Simulation summary

A B dopant on a Si site in Al2Si2O7 [C2/c, #15] (in the growth that favours it most) was studied in r2SCAN with HSE06 band edges (remark: further charges may be stable), where its E_form (EF at midgap) equals 0.88 eV. Within r2SCAN meta-GGA, Nb3Pd/amorphous HfSiO4 (remark: a learned potential made the glass) is found to have a Φm,vac (separated metal slab) of 3.950 eV and a work per unit area to separate the interface without relaxation of 1.519 J/m2.